| crystal | space group | functional | remark | result |
|---|---|---|---|---|
| LiMgHg2 | Fm-3m, cubic | DFT-r2SCAN | - | unit cell volume 309.8 Å³; number of formula units Z 4; volume per atom 19.36 Å³ |
| WAl3 | I4/mmm, tetragonal | DFT-r2SCAN | - | unit-cell volume (Z = 2) 119.2 Å³ |
| TiPd3 | P63/mmc, hexagonal | DFT-r2SCAN | - | cell volume V (Z = 2) 118.1 Å³ |
| MgCd2HgTe4 | Pm, monoclinic | DFT-r2SCAN | - | volume of the conventional unit cell 279.5 Å³; number of formula units Z 1 |
| Nb2CSTe | P3m1, trigonal | DFT (LDA) | - | volume of the conventional unit cell 84.77 Å³; number of formula units Z 1 |
| ZrF4 (zirconium tetrafluoride) | P21/c, monoclinic | DFT-r2SCAN | - | cell volume V (Z = 4) 240.2 Å³ |
| Zr3TiSe8 | Pmm2 | MACE-MPA-0 (machine-learned potential) | doubtful: it relaxed to a cell whose proportions differ from the given one's by over 8% | unit cell volume (12 atoms) 370.0 Å³ |
| ErNbC2 | R-3m | DFT-PBEsol | - | conventional cell volume (hexagonal axes, Z = 3) 149.5 Å³ |
| YScPb | I4/mmm, tetragonal | DFT-PBE | - | cell volume V 330.2 Å³; number of atoms in the cell 12 |
| Hg(SCN)Cl | Pnma, orthorhombic | r2SCAN+D4 | - | unit cell volume 431.8 Å³; number of formula units Z 4; volume per atom 21.59 Å³ |
| Si2BP | R3m, rhombohedral | DFT-r2SCAN | - | cell volume V (hexagonal axes, 12 atoms) 189.2 Å³ |
| RaSrBiSbO6 | F-43m, cubic | MS-PBEl | - | conventional cell volume (40 atoms) 643.0 Å³; volume per atom 16.08 Å³ |
| AgHgOBr | P21/c, monoclinic | r2SCAN+rVV10 | - | unit cell volume (Z = 4) 340.3 Å³ |
| HfSc3Pd2Au6 | I4mm, tetragonal | DFT-r2SCAN | - | unit cell volume 430.3 Å³; number of atoms in the cell 24 |
| Na3LuF6 | P21/m | DFT-r2SCAN | - | volume of the conventional unit cell (Z = 2) 248.8 Å³ |
| cubic sodium tantalate | - | DFT-PBEsol | - | volume of the conventional unit cell (Z = 1) 61.41 Å³; volume per atom 12.28 Å³ |
| FeV2O6 | C2/c, monoclinic | r2SCAN+U | - | conventional cell volume 491.4 Å³; number of atoms in the cell 36 |
| Y3CuCl3 | Pm-3m, cubic | r2SCAN+rVV10 | - | unit cell volume 170.8 Å³; number of atoms in the cell 7; volume per atom 24.40 Å³ |
| In2Al2BAs4P | Cm, monoclinic | DFT-HSE06 | - | cell volume 442.4 Å³; number of formula units Z 2 |
| Cu3Te4Cl4 | Cmce | optB86b-vdW | - | cell volume (Z = 4) 1174 Å³ |
| RbCuTiN2 | P-4m2 | DFT-PBEsol | - | unit cell volume (Z = 1) 81.97 Å³; volume per atom 16.39 Å³ |
| Sn5Ge6C | Pm, monoclinic | HSE12 | - | unit cell volume 301.5 Å³; number of atoms in the cell 12; volume per atom 25.12 Å³ |
| B5P3Sb2 | R3m | SCAN | - | volume of the conventional unit cell (hexagonal axes) 423.5 Å³; number of formula units Z 3 |
| In2O (indium suboxide) | Pn-3m, cubic | PET-OMat-S (machine-learned potential) | - | unit cell volume 136.8 Å³; number of formula units Z 2 |
| Ta2RuPt | Cmmm | DFT-PBEsol | - | volume of the conventional unit cell (Z = 4) 251.6 Å³ |
| Mg4ZnCdO6 | C2/m, monoclinic | WC | - | conventional cell volume (Z = 2) 245.1 Å³ |
| LiPbAcS3 | P21/m, monoclinic | r2SCAN+rVV10 | - | volume of the conventional unit cell 306.4 Å³; number of atoms in the cell 12; volume per atom 25.53 Å³ |
| DyAgSn | P63mc, hexagonal | DFT-r2SCAN | - | cell volume (Z = 2) 141.5 Å³ |
| HfGeS2 | R-3m, rhombohedral | DFT (LDA) | - | unit-cell volume (hexagonal axes, Z = 3) 247.8 Å³ |
| AgTlSe2 | I-42d, tetragonal | DFT-PBEsol | - | conventional cell volume (Z = 4) 454.7 Å³ |
| ScZr3N | Pm-3m, cubic | DFT-r2SCAN | - | unit-cell volume (Z = 1) 95.24 Å³; volume per atom 19.05 Å³ |
| KNbTeO6 | Ima2, orthorhombic | DFT-r2SCAN | - | cell volume 547.6 Å³; number of formula units Z 4 |